Simulation summary

| compound | symmetry | system | theory | (-1/0) thermodynamic transition level above the valence band edge [eV] |
|---|---|---|---|---|
| alpha-quartz silicon dioxide | P3221, no. 154 | Ge replacing Si (GeSi) | DFT (r2SCAN) | 6.19 |